{"formula": "CrSb2S4Br", "sg": "C2/m, No. 12", "case": "temperature: 300", "xc": "Boltzmann equation in PET-OMat, on a structure that the potential relaxed and DFT didn't", "remark": "without scattering by spins", "average phonon thermal conductivity at 300 K from Boltzmann transport with an ML potential [W/m·K]": 1.54, "MLIP-BTE lattice thermal conductivity κL in the best-conducting direction at 300 K [W/m·K]": 2.95, "smallest principal value of the MLIP-based BTE lattice thermal conductivity tensor at 300 K [W/m·K]": 0.48, "κL anisotropy (max/min) at 300 K from the phonon BTE with an ML potential": 6.09, "isotopically pure mean κL at 300 K (MLIP, BTE) [W/m·K]": 1.55, "aa component of the lattice thermal conductivity tensor at 300 K (phonon Boltzmann equation, ML interatomic potential) [W/m·K]": 1.03}